Simulation summary

We ran r²SCAN on Sm3Rh4Ge13 in Pm-3n and found that its energy above the convex hull is 84 meV per atom, its D(E$_F$) is 0.27 per eV per atom, its bare linear specific-heat coefficient γ$_b$ is 12.8 mJ/(mol K²) and its theoretical density is 8.18 g/cc.